Computed values

Within r2SCAN+rVV10, RbGeIBr2 (space group P21/m) is found to have an E above hull of 8 meV per atom, a cohesive energy (E_coh) of 2.94 eV/atom, a density ρ of 4.13 g/cm3 and an energy of formation including the spin-orbit interaction of -1.076 eV/atom.
BaHo4Si5O17 (space group P21/m) was studied in DFT-r2SCAN (remark: 4f levels left out), where its E above hull equals 0.0 meV per atom and its density ρ equals 5.62 g/cm3.
AgHgBrF2 (space group P21/m) was studied in r2SCAN+rVV10, where its E above hull equals 52 meV per atom, its cohesive energy (E_coh) equals 2.55 eV/atom, its density ρ equals 7.51 g/cm3 and its energy of formation including the spin-orbit interaction equals -1.109 eV/atom.
Sr2GdBiO6 (space group P21/c) was studied in DFT-r2SCAN, where its E above hull equals 0.0 meV per atom, its cohesive energy (E_coh) equals 5.32 eV/atom, its density ρ equals 7.00 g/cm3 and its energy of formation including the spin-orbit interaction equals -2.580 eV/atom.
Within r2SCAN+rVV10, GaPSe2S2 (space group C2) is found to have an E above hull of 2 meV per atom, a cohesive energy (E_coh) of 3.45 eV/atom and a density ρ of 3.73 g/cm3.
Cs4Cu3F10 (space group C2) was studied in DFT-r2SCAN, where its E above hull equals 3 meV per atom, its cohesive energy (E_coh) equals 3.79 eV/atom and its density ρ equals 4.86 g/cm3.
NaPdF3 (space group P21/m) was studied in DFT-r2SCAN, where its E above hull equals 19 meV per atom, its cohesive energy (E_coh) equals 3.60 eV/atom and its density ρ equals 4.41 g/cm3.
Within r2SCAN+U, GaSnMoO6 (space group P42nm) is found to have an E above hull of 14 meV per atom, a density ρ of 6.35 g/cm3 and an energy of formation including the spin-orbit interaction of -2.009 eV/atom.
HgGa4As4S (space group R3m) was studied in DFT-r2SCAN, where its E above hull equals 13 meV per atom, its cohesive energy (E_coh) equals 3.05 eV/atom, its density ρ equals 5.78 g/cm3 and its energy of formation including the spin-orbit interaction equals -0.428 eV/atom.
Li4HoSc3Se8 (space group R-3m) was studied in DFT-r2SCAN, where its E above hull equals 6 meV per atom and its density ρ equals 4.70 g/cm3.
ErTaO4 (space group P2/c) was studied in DFT-r2SCAN (remark: 4f levels left out), where its E above hull equals 0.0 meV per atom, its density ρ equals 9.53 g/cm3 and its energy of formation including the spin-orbit interaction equals -3.579 eV/atom.
Gd(NO3)(OH)2 (space group P21) was studied in r2SCAN+rVV10, where its E above hull equals 0.0 meV per atom, its cohesive energy (E_coh) equals 4.77 eV/atom and its density ρ equals 4.77 g/cm3.
C4H8O2S2 (space group P21/c) was studied in r2SCAN+rVV10, where its E above hull equals 204 meV per atom, its cohesive energy (E_coh) equals 4.11 eV/atom and its density ρ equals 1.64 g/cm3.
K3CuS2 (space group R-3c) was studied in r2SCAN+rVV10, where its E above hull equals 0.0 meV per atom, its cohesive energy (E_coh) equals 3.26 eV/atom and its density ρ equals 2.28 g/cm3.
patronite vanadium tetrasulfide was studied in r2SCAN+rVV10, where its E above hull equals 0.0 meV per atom, its cohesive energy (E_coh) equals 4.11 eV/atom and its density ρ equals 2.83 g/cm3. In experiments on VS4 (C2/c), the density is 2.834 g/cm³ (patronite, calculated from cell, X-ray).
Within DFT-r2SCAN, CaScSi3O8(OH) (space group P-1) is found to have an E above hull of 0.0 meV per atom, a cohesive energy (E_coh) of 6.27 eV/atom and a density ρ of 3.02 g/cm3.
Within r2SCAN+rVV10, C8H16B2CaN4 (space group Ccce) is found to have an E above hull of 366 meV per atom, a cohesive energy (E_coh) of 4.41 eV/atom and a density ρ of 1.23 g/cm3.
Within DFT-r2SCAN, Ra2SrPuO6 (space group P21/c) is found to have an E above hull of 0.0 meV per atom, a cohesive energy (E_coh) of 5.51 eV/atom, a density ρ of 8.24 g/cm3 and an energy of formation including the spin-orbit interaction of -3.062 eV/atom.
Within r2SCAN+U, NaBaFeAmO6 (space group F-43m) is found to have an E above hull of 64 meV per atom, a density ρ of 6.82 g/cm3 and an energy of formation including the spin-orbit interaction of -2.371 eV/atom.
Ag2AuNpCl8 (space group P-1) was studied in r2SCAN+rVV10, where its E above hull equals 46 meV per atom, its cohesive energy (E_coh) equals 3.34 eV/atom and its density ρ equals 5.05 g/cm3.
C17H14N2O (space group P-1) was studied in r2SCAN+rVV10, where its E above hull equals 200 meV per atom, its cohesive energy (E_coh) equals 5.22 eV/atom and its density ρ equals 1.38 g/cm3.
Within DFT-r2SCAN, Eu2O2(CO3) (space group Cmcm) is found to have an E above hull of 0.0 meV per atom, a cohesive energy (E_coh) of 5.91 eV/atom and a density ρ of 6.38 g/cm3.
Within DFT-r2SCAN, RbCuNb3Cl9 (space group P-1) is found to have an E above hull of 30 meV per atom, a cohesive energy (E_coh) of 4.09 eV/atom and a density ρ of 3.80 g/cm3.
PbPuO5 (space group C2/c) was studied in DFT-r2SCAN, where its E above hull equals 228 meV per atom, its cohesive energy (E_coh) equals 4.62 eV/atom, its density ρ equals 7.24 g/cm3 and its energy of formation including the spin-orbit interaction equals -1.769 eV/atom.
Within r2SCAN+U, GdMgFe2O6 (space group P1) is found to have an E above hull of 92 meV per atom and a density ρ of 6.08 g/cm3.
C17H16N2O4 (space group P-1) was studied in r2SCAN+rVV10, where its E above hull equals 221 meV per atom, its cohesive energy (E_coh) equals 5.06 eV/atom and its density ρ equals 1.44 g/cm3.
Ba2Mn2F11 (space group P32) was studied in r2SCAN+U, where its E above hull equals 67 meV per atom and its density ρ equals 4.47 g/cm3.
Within r2SCAN+rVV10, C7H2ClF3O2 (space group P21/c) is found to have an E above hull of 233 meV per atom, a cohesive energy (E_coh) of 5.25 eV/atom and a density ρ of 2.05 g/cm3.
Within r2SCAN+rVV10, CsNaNbCl6 (space group P-31c) is found to have an E above hull of 72 meV per atom, a cohesive energy (E_coh) of 3.72 eV/atom and a density ρ of 2.55 g/cm3.
Within r2SCAN+rVV10, Sr2CaAl2As4 (space group C2/m) is found to have an E above hull of 42 meV per atom, a cohesive energy (E_coh) of 3.99 eV/atom and a density ρ of 4.21 g/cm3.
Within r2SCAN+U+rVV10, CuCo2Cl6 (space group C2/c) is found to have an E above hull of 91 meV per atom and a density ρ of 3.09 g/cm3.
Within DFT-r2SCAN, Ac3CuGa2O9 (space group P-3m1) is found to have an E above hull of 26 meV per atom, a cohesive energy (E_coh) of 5.76 eV/atom, a density ρ of 9.31 g/cm3 and an energy of formation including the spin-orbit interaction of -2.703 eV/atom.